Computed values

CuAuAl2O4 in P-6m2 | r²SCAN | strongest infrared line 497 cm-1 | strongest infrared line's intensity 3281 km/mol | total infrared intensity 5570 km/mol | highest polar longitudinal frequency 851 cm-1
BaO7Si2Zn2 in Cmcm, no. 63 | r²SCAN | strongest infrared line 981 cm-1 | strongest infrared line's intensity 1499 km/mol | total infrared intensity 7118 km/mol | highest polar longitudinal frequency 1064 cm-1
Al2As3In in Cc, no. 9 | r2SCAN+rVV10 and r2SCAN | strongest infrared line 354 cm-1 | strongest infrared line's intensity 465 km/mol | total infrared intensity 1821 km/mol | highest polar longitudinal frequency 384 cm-1
Pt4Sb4TiZr2 in I-42m, no. 121 | r²SCAN | strongest infrared line 168 cm-1 | strongest infrared line's intensity 469 km/mol | total infrared intensity 1641 km/mol | highest polar longitudinal frequency 262 cm-1